Computed values

A neutral In-on-Mg antisite in MgInBr3 (Pnma) (40-atom cell, from the pure elements) was studied in MACE-MPA-0 (machine-learned potential), where its formation energy equals 2.6 eV. InAg2Ni (I4/mmm, tetragonal) (constrained to the AuAg2In lattice) was studied in HISS (remark: doubtful), where its lowest zone-centre optic mode frequency (negative when imaginary) equals -116.9 cm⁻¹. Within r2SCAN, a fluorine–fluorine defect pair (F_i–F_i) in wurtzite GaN (P63mc, hexagonal) (remark: the host may rearrange around F_i–F_i(+2); a lower state of F_i–F_i(+2) may be missing; F_i can rearrange into a lower defect) is found to have a binding energy Eb (F_i^1+ + F_i^1+ ⇌ (F_i–F_i)^2+, positive if bound) of 3.30 eV. Sn2CrBa3O9 (C2/m, monoclinic) was studied in r2SCAN+U, where its dE_g/dP equals 3.4 meV/GPa, its calculated dE_g/d ln V equals -0.55 eV, its calculated hydrostatic deformation potential of the lowest direct gap (dE/d ln V) equals -0.59 eV, its volume dependence of the magnetic moment, ∂ln m/∂ln V equals 0.59 and its modulus of hydrostatic compression equals 162 GPa. Ga4Pr9 (I4/m, tetragonal) was studied in r2SCAN, where its number of interstitial electrons per formula unit equals 0.08. AgCsHBr3 (C2/m, monoclinic) was studied in r2SCAN+rVV10, where its average electron effective mass equals 0.57 m0. Within PBEsol, Zn7SeTe6 (R3m, rhombohedral) is found to have a directionally averaged hole effective mass (harmonic mean) of 0.195 m0, a Hill shear modulus of 24.54 GPa, a VRH-averaged elastic modulus E of 63.57 GPa, an elastic stiffness constant C11 of 89.75 GPa and an elastic stiffness constant C12 of 35.31 GPa. A (1 1 1) slab of Ir5Si4 (P4/m, tetragonal) was studied in r2SCAN, where its vacuum work function equals 4.9 eV. Within HSE06, potassium replacing barium in cubic BaF2 (remark: further charges may be stable) is found to have an acceptor ionization energy (1−/0) of 1.13 eV and a (1−/0) thermodynamic transition level below the conduction band edge of 7.63 eV. V2MgO4 (Cm, monoclinic) was studied in r2SCAN+U, where its square root of the per-axis mean-square displacement (MSD) of Mg at 298 K equals 0.071 Å, its square root of the per-axis mean-square displacement (MSD) of V at 298 K equals 0.064 Å and its square root of the per-axis mean-square displacement (MSD) of O at 298 K equals 0.074 Å. Sn2Ba6N (P21/c, monoclinic) was studied in r2SCAN, where its valence-band effective DOS at room temperature equals 4.6e+18 cm⁻³ and its energy offset ΔE to the next same-spin valence band equals 0.01 eV. Within HSE06, CrMnSr2O6 (Fm-3m, cubic) is found to have a largest absolute integrated magnetization in any Mn atomic sphere of 2.53 μB and a largest absolute integrated magnetization in any Cr atomic sphere of 1.68 μB. A (0 1 0) slab of ZnTi4N2 (Cmcm, orthorhombic) (terminated by 2 Ti, with Ti beneath) was studied in r2SCAN, where its vacuum work function equals 3.8 eV. Within r2SCAN+rVV10, C10H10Br2Cu2N2 (P-1, triclinic) is found to have a splitting of the top two valence bands of 0.05 eV. NiS2 (P-3m1) was studied in r2SCAN (remark: doubtful: it includes the strain energy of another functional's geometry), where its ΔHf equals -0.3 eV atom⁻¹. In the lab, NiS2 (Pa-3) shows a formation enthalpy of -140 kJ/mol (298 K). Within HSE06 + SOC, n-type conduction in ScYBa2S5 (Cmc21, orthorhombic) is found to have a 600 K Seebeck coefficient when doped to 1e+18 carriers per cubic centimeter of -514 μV/K, a 600 K Seebeck coefficient when doped to 1e+19 carriers per cubic centimeter of -318 μV/K and a 600 K Seebeck coefficient when doped to 1e+20 carriers per cubic centimeter of -142 μV/K. Within r2SCAN+U, NiTiP2O8 (R3, rhombohedral) (remark: without LO-TO splitting) is found to have a highest-frequency Γ mode without LO–TO splitting of 1274 cm⁻¹. HgB2C8N8 (P-3m1, trigonal) was studied in PBEsol+D3(BJ), where its calculated band gap Eg equals 4.4 eV. Within HSE06, Cd4HgS4Se (P1) is found to have a calculated widest gap in the density of states around EF of 1.471 eV and a calculated energy separation between the highest filled and lowest empty states of 1.471 eV. C15H13Cl2N3O5 (Cc, monoclinic) was studied in r2SCAN+rVV10, where its energy above hull (E_hull) equals 345 meV atom⁻¹, its energy of cohesion equals 4.91 eV atom⁻¹ and its volumetric mass density equals 1.68 g/cc. Within r2SCAN, Au12CuMg3 (P4/mmm, tetragonal) is found to have a mean Bader basin volume V_Bader of Mg of 5.6 Å3, a mean Bader basin volume V_Bader of Cu of 11.7 Å3 and a mean Bader basin volume V_Bader of Au of 20.3 Å3. Within r2SCAN, LiSbS2 (C2/c, monoclinic) is found to have a phonon cutoff frequency of 343 cm⁻¹, a frequency of the highest longitudinal optical (LO) mode at the Γ point of 337 cm⁻¹, a phonon band centre of 165 cm⁻¹, a Debye temperature from the mean phonon frequency of 317 K, a largest phonon DOS gap of 0 cm⁻¹ and a zero-point vibrational energy of 30.8 meV atom⁻¹. KH2At (P21/m, monoclinic) was studied in HSE06, where its calculated band gap Eg equals 4.5 eV. Within r2SCAN, harmonic, SnGe2O6 (C2/c) is found to have a min. optical phonon freq. at Γ (DFT-r2SCAN, neg. if imag.) of 73 cm⁻¹, a maximum Γ-point phonon frequency ω_max (r²SCAN, no non-analytic term correction) of 983 cm⁻¹, a lowest wavenumber of the cell-doubling phonons calculated with r2SCAN (negative if imaginary) of 21 cm⁻¹, a softest unstable phonon frequency calculated with the r2SCAN functional (negative, or 0 if there is none) of 0 cm⁻¹, a highest lattice vibrational frequency from the r2SCAN meta-GGA of 1005 cm⁻¹ and a mode-averaged phonon frequency ω_avg from the r2SCAN meta-GGA of 411 cm⁻¹.